Boltzmann equation in r2SCAN, with Cl's mass set to 79.9 gives trigonal Ca6N3I2Cl (P-3m1) (temperature: 300, grain: 20, mass of: Cl, mass: 79.9) a mean phonon thermal conductivity κph for 20 nm grains at 300 K from the Boltzmann transport equation with r2SCAN force constants and an altered mass for one atomic species of 2.18 W m⁻¹ K⁻¹.